La2CuNbO6 [P21/c] was studied in r2SCAN, where its unit cell volume equals 273.4 Å³ and its number of formula units Z equals 2.
Within r2SCAN+D4, Al2 Cl2 Te4 Zr1 [P-3m1] is found to have a unit cell volume (9 atoms) of 290.1 Å³.
Hf1 O6 Zr2 [I4/mmm] was studied in PBEsol, where its unit cell volume equals 193.9 Å³ and its number of atoms in the cell equals 18.
Within rVV10, Ba2BiTaO6 [Pmm2] is found to have a unit cell volume of 180.7 Å³, a number of atoms in the cell of 10 and a volume per atom of 18.07 Å³.
Within vdW-DF3-opt2, NdB6 [Pm-3m] is found to have a unit cell volume of 69.86 Å³ and a number of formula units Z of 1.
Within rVV10, C6H5NO3 [P21/m] is found to have a unit cell volume of 288.5 Å³ and a number of formula units Z of 2.
Ca1 Mg1 N2 Rh2 [P4/mmm] was studied in SG4, where its unit cell volume (Z = 1) equals 84.42 Å³ and its volume per atom equals 14.07 Å³.
Within r2SCAN+rVV10, Mo2 Se3 Te1 [P3m1] is found to have a unit cell volume of 130.8 Å³, a number of atoms in the cell of 6 and a volume per atom of 21.80 Å³.
Ho1 Na2 O8 P1 W1 [Ibca] was studied in r2SCAN, where its unit cell volume equals 1483 Å³, its number of formula units Z equals 8 and its volume per atom equals 14.26 Å³.
Sc2 Si1 [Pnma] was studied in optB86b-vdW, where its unit cell volume equals 230.5 Å³ and its number of formula units Z equals 4.
As4 Ga4 In1 Sb1 [Cm] was studied in r2SCAN, where its unit cell volume equals 500.1 Å³, its number of atoms in the cell equals 20 and its volume per atom equals 25.00 Å³.
Within HSE06, C3 Si1 Ta1 Ti1 [P3m1] is found to have a unit cell volume (6 atoms) of 74.92 Å³.
Within optB88-vdW, Ag2 Mg1 Si1 Te4 [I-42m] is found to have a unit cell volume of 511.0 Å³ and a number of atoms in the cell of 16.
Within r2SCAN, Cd1 O6 Sn2 Zn1 [R3] is found to have a unit cell volume (hexagonal axes) of 364.5 Å³ and a number of formula units Z of 3.
La2 Ni2 Sr1 [P4/mbm] was studied in r2SCAN, where its unit cell volume equals 265.7 Å³, its number of atoms in the cell equals 10 and its volume per atom equals 26.57 Å³.
Within r2SCAN, ZrTi2N [Cmmm] is found to have a unit cell volume (8 atoms) of 121.1 Å³.